First-principles data

We ran DFT-r2SCAN on Sr3Pt7Cu2 (R-3m, No. 166) and found that its electrons per atom (filled shells, Pt 5d) is 9.2, its band centre from the Fermi level (filled shells, Pt 5d) is -3.12 eV, its electrons per atom (filled shells, Cu 3d) is 9.8 and its band centre from the Fermi level (filled shells, Cu 3d) is -2.57 eV.
We ran r2SCAN+U on CrH2P3O10 (P2_1/c, No. 14) and found that its elastic constant (C46) is -9.1 GPa.
We ran BEEF-vdW on sodium chlorate (P2_13, No. 198) and found that its elastic constant C33 is 48.4 GPa, its elastic constant C44 is 12.2 GPa and its elastic constant C66 is 12.2 GPa. When it is measured, the C44 is 11.56 GPa (single crystal).
We ran r2SCAN+U on Tutton salt Tl2Ni(SO4)2·6H2O and found that its field gradient Vzz (S) is -0.68 ×10²¹ V/m², its field gradient's asymmetry (S) is 0.71, its quadrupole coupling size (S) is 1.15 MHz and its highest NQR line (S) is 0.620 MHz.
We ran r2SCAN+rVV10 on body-centered cubic V(100)/cubic SrHg(100) and found that its work of separation is 2.18 J/m², its shortest distance across is 2.63 Å and its contact potential is 0.0563 eV.
We ran r2SCAN+rVV10 on K2AuU2Se6 (C2/m, No. 12) and found that its energy above hull is 97 meV/atom, its cohesive energy is 4.31 eV/atom, its density is 5.88 g/cm³ and its formation energy with spin-orbit coupling is -1.240 eV/atom.
When Pnma LaInO3(001) on P6322 CaTa4O11(10-12) is calculated with r2SCAN+rVV10 with HSE06 band edges, the valence offset (film less substrate) is 0.679 eV and the conduction offset (film less substrate) is 0.0760 eV.
When ordered W0.5Mo0.5Se2 (P-6m2, No. 187) (300 K) is calculated with r2SCAN+rVV10, the median speed (heat carriers along the worst direction) is 1.3 km/s and the median lifetime (heat carriers along the worst direction) is 100 ps.
We ran DFT-r2SCAN on Y2Ru5Ga9 (I4/mmm, No. 139) and found that its volume is 15.8 Å³/atom.
We ran DFT-r2SCAN on a (111)-oriented gallia surface (Ia-3, No. 206) and found that its surface ionization energy is 7.18 eV.
We ran r2SCAN+rVV10 on C8H6Br2Cu2N4 (P21/c) and found that its mean Bader basin volume (Cu) is 14.2 Å³, its mean Bader basin volume (C) is 10.0 Å³, its mean Bader basin volume (N) is 12.0 Å³, its mean Bader basin volume (H) is 6.5 Å³ and its mean Bader basin volume (Br) is 37.3 Å³.
When Ba2Zn5Ga3 (P-4m2, No. 115) is calculated with DFT-r2SCAN, the colour CIELAB (L*) is 80, the colour CIELAB (a*) is 1, the colour CIELAB (b*) is 0.00 and the colour CIELAB (C*) is 1.
When Ca2ZnSn (Fm-3m, No. 225) is calculated with DFT-r2SCAN, the plasma frequency is 1.79 eV, the rms Fermi velocity is 4.20 ×10⁵ m/s and the resistivity times mean free path is 75.9 ×10⁻¹⁶ Ω m².
We ran DFT-PBEsol on Br substituting for Se in La3Se4 (I-43d) (1 in 16) and found that its density of states within about 0.4 eV of the Fermi level is 0.685 states/eV per atom.
When orthorhombic BiNbO4(010)/pyroxene-type BiGaO3(001) is calculated with r2SCAN+rVV10, the work of separation is 0.619 J/m², the shortest distance across is 2.59 Å and the interface dipole is -1.90 eV.
When Fr3CsPt2H4 (Amm2, No. 38) is calculated with DFT-PBEsol, the volume is 25.7 Å³/atom.
We ran DFT-r2SCAN on W4Rh5Zn (P4/mmm, No. 123) and found that its mean Bader basin volume (W) is 13.9 Å³, its mean Bader basin volume (Rh) is 15.4 Å³ and its mean Bader basin volume (Zn) is 11.0 Å³.
When MnPd2In (Fm-3m, No. 225) (at a pressure of 10 GPa) is calculated with DFT-PBEsol, the lowest optical phonon at the zone centre (negative if imaginary) is 142.3 cm⁻¹.
We ran DFT-r2SCAN on a random alloy of Lu0.9Bi0.1VO4 (I41/a) and found that its formation energy is -3.11 eV/atom.
We ran r2SCAN+rVV10 on HfFe3Ag2As4 (R-3m, No. 166) (remark: the magnetic order is undecided) and found that its net magnetic moment is 0.64 μB/atom.
We ran r2SCAN+U on Y2VO5 (C2/c) and found that its highest mode slope is 5.4 cm-1/GPa, its highest mode Gruneisen parameter is 0.62 and its bulk modulus is 93 GPa.
When a v_Mg center in CaMg3SiN4 (I4_1/a, No. 88) (Wyck. 16f, x/a = 0.02, y/b = 0.09, z/c = 0.06) is calculated with r2SCAN with HSE06 band edges, the unpaired electrons (charge +4) is 0.00, the unpaired electrons (charge +3) is 1, the unpaired electrons (charge -1) is 1 and the unpaired electrons (charge -2) is 0.00.
We ran DFT-r2SCAN on ZrNbP (Pnma, No. 62) and found that its density is 6.97 g/cm³, its energy above competing phases is -86 meV/atom, its cohesive energy is 6.37 eV/atom and its states at Fermi level is 0.45 per eV per atom.
When RbIn3Br4 (Cmmm, No. 65) is calculated with r2SCAN+rVV10, the mean electron effective mass is 0.35 m_e.